First-principles data

| formula | symmetry | method | result |
|---|---|---|---|
| CoCrSe2 | Pmm2 | r2SCAN+rVV10 | Cr NQCC (absolute value) 8.93 MHz; highest zero-field quadrupole resonance frequency of the Cr nuclei 4.47 MHz |
| manganese chromium fluoride Mn2CrF6 | P4_2/mnm | r2SCAN+U | Cr NQCC (absolute value) 38.9 MHz; highest zero-field quadrupole resonance frequency of the Cr nuclei 19.6 MHz |
| C12H20Cl2PtS2 | P2_1/c | r2SCAN+rVV10 | Cl NQCC (absolute value) 44.4 MHz; highest zero-field quadrupole resonance frequency of the Cl nuclei 22.3 MHz |
| NaZnP | P4/nmm | r2SCAN | Zn NQCC (absolute value) 2.04 MHz; highest zero-field quadrupole resonance frequency of the Zn nuclei 0.612 MHz; phosphorus electric field gradient (V_zz) 0.062 ×10²¹ V/m²; phosphorus electric field gradient (EFG) asymmetry parameter 0.00 |